DFT (LDA) predicts that TaP [Pnma] has a conventional cell volume of 123.4 Å³, a number of formula units Z of 4 and a volume per atom of 15.42 Å³.

mBEEF gives LuRu3B [Pm-3m] a conventional cell volume of 70.73 Å³, a number of formula units Z of 1 and a volume per atom of 14.15 Å³.

PBEsol+D3(BJ) predicts that Li [Im-3m] has a conventional cell volume of 37.32 Å³ and a number of atoms in the cell of 2.

PET-OMAD-S+D3(BJ) (machine-learned potential) gives LaHCl2 [R3m] a conventional cell volume (hexagonal axes) of 256.2 Å³ and a number of formula units Z of 3.

r2SCAN+rVV10 gives Ba2SnSbS5 [Cmc21] a conventional cell volume (Z = 4) of 979.2 Å³.

DFT-r2SCAN gives Sr2SF2 [P-3m1] a conventional cell volume (Z = 1) of 103.5 Å³.

AM05 predicts that zinc-blende GeC [F-43m] has a conventional cell volume of 96.87 Å³ and a number of formula units Z of 4.

r2SCAN+D3(BJ) gives Al2NP [P-4m2] a conventional cell volume (Z = 2) of 116.2 Å³.